Compound	Space group	Theory	Result
PbTe3	P21/m	optB86b-vdW	unit cell volume 281.0 Å³; number of formula units Z 2
LaPdZn	Pnma	DFT-PBEsol	unit cell volume (12 atoms) 248.8 Å³
Al6 Cu1 Ru1	P-6m2	PET-OMat-S (machine-learned potential)	cell volume (8 atoms) 124.2 Å³; volume per atom 15.52 Å³
Co1 Rh2 Zr3	Cmmm	DFT-r2SCAN	volume of the unit cell (Z = 4) 415.9 Å³
Al5 Ta1 Ti4	P4/mmm	DFT-PBEsol	cell volume 158.9 Å³; number of atoms in the cell 10
Co1 Hf8 Si3	P422	DFT-r2SCAN	cell volume V (12 atoms) 221.4 Å³
Ba3 Sn2	P43212	DFT-r2SCAN	cell volume V 802.5 Å³; number of formula units Z 4
Ga2 Ir1 Zr1	Cmcm	DFT-PBEsol	unit-cell volume (16 atoms) 261.2 Å³
Ga3 Hf2 Zn1	R-3m	r2SCAN+SOC	volume of the unit cell (hexagonal axes) 294.7 Å³; number of atoms in the cell 18
N1 Sn1 Sr2 Zn1	P21/m	r2SCAN+rVV10	unit cell volume (10 atoms) 251.1 Å³; volume per atom 25.11 Å³
α-PbO2-type GeO2	-	rigid-ion Morse (force field)	cell volume 112.2 Å³; number of formula units Z 4
As1 Ga2 In2 P2 Sb1	P2	DFT-r2SCAN	conventional cell volume 205.3 Å³; number of formula units Z 1
2H-Ag	-	MACE-MPA-0 (machine-learned potential)	cell volume (2 atoms) 36.05 Å³; volume per atom 18.02 Å³
TaN	I41md	DFT-r2SCAN	volume of the conventional unit cell 86.19 Å³; number of atoms in the cell 8; volume per atom 10.77 Å³
Al1 H1 O2	R-3m	DFT-r2SCAN	unit cell volume (hexagonal axes, Z = 3) 91.44 Å³
Pt2 Si3	P-3m1	DFT-r2SCAN	volume of the unit cell 79.96 Å³; number of formula units Z 1; volume per atom 15.99 Å³
Ga1 Mg1 Pt2	Fm-3m	MS1	cell volume V 235.5 Å³; number of formula units Z 4; volume per atom 14.72 Å³
zinc-blende ZnS	F-43m	DFT-PBEsol	unit cell volume 153.7 Å³; number of atoms in the cell 8
rocksalt SrSe	Fm-3m	PBEsol+D3	unit cell volume 235.1 Å³; number of formula units Z 4
Al1 B1 Ga4 N6	R3	DFT-r2SCAN	unit cell volume (hexagonal axes, Z = 3) 367.3 Å³; volume per atom 10.20 Å³
sulvanite-type Cu3TaS4	P-43m	DFT-PBEsol	volume of the conventional unit cell (8 atoms) 160.3 Å³
Ba2EuNbO6	C2/m	DFT-r2SCAN	unit cell volume 309.2 Å³; number of atoms in the cell 20; volume per atom 15.46 Å³
Ga5 In1 Pt2 Zr8	I4/mmm	DFT-r2SCAN	unit cell volume 605.3 Å³; number of formula units Z 2
Ag1 Lu1 Mg2	F-43m	DFT-PBEsol	cell volume V 333.0 Å³; number of formula units Z 4; volume per atom 20.81 Å³